## V2CuPtPd12 in I4/mmm, tetragonal
DFT-PBEsol results
conventional cell volume: 452.3 Å³
number of atoms in the cell: 32
volume per atom: 14.13 Å³

## InSBr in Pmn21, orthorhombic
optB88-vdW results
unit cell volume (6 atoms): 178.1 Å³

## Li11Ta3O12F2 in C2/m, monoclinic
r²SCAN+rVV10 results
unit cell volume: 997.9 Å³
number of atoms in the cell: 112

## MgCdAl4O8 in F-43m
DFT-PBEsol results
conventional cell volume: 563.8 Å³
number of formula units Z: 4

## Mg2SnSiO6 in R3
MACE-MPA-0+D3(BJ) (machine-learned potential) results
unit-cell volume (hexagonal axes): 303.2 Å³
number of formula units Z: 3
volume per atom: 10.11 Å³

## Nb4CuAl in I422, tetragonal
r²SCAN-L results
volume of the conventional unit cell: 201.0 Å³
number of formula units Z: 2

## Tl2Hg3Te4 in Pmc21, orthorhombic
r²SCAN+rVV10 results
unit cell volume: 581.4 Å³
number of formula units Z: 2

## NaPd4Sn4 in I4/m, tetragonal
DFT (r2SCAN) results
unit cell volume (Z = 2): 415.8 Å³
volume per atom: 23.10 Å³